Simulation summary

crystal	symmetry	theory	result
LaMnSbO	P4/nmm	DFT-r2SCAN	theoretical direct gap Eg^dir 1.03 eV
NiFeO₂(OH)₂	P1	r²SCAN+rVV10	largest atomic magnetic moment 2.94 μB; magnetization 0.00 T; E(lowest non-FM order) − E(FM) -128 meV per magnetic atom